Simulation summary

r2SCAN predicts that tetragonal KN$_3$ has a shear modulus of elasticity of 14 GPa and an elastic modulus of 35 GPa.

r2SCAN predicts that the strontium palladium gold phosphide Sr$_2$PdAuP$_2$ in P-6m2 has a shear modulus of elasticity of 39.6 GPa, an elastic modulus of 101 GPa, a Poisson's ratio ν of 0.28, a density ρ of 6.63 g/cc, a bulk modulus of elasticity of 72.7 GPa and a universal anisotropy of 0.29.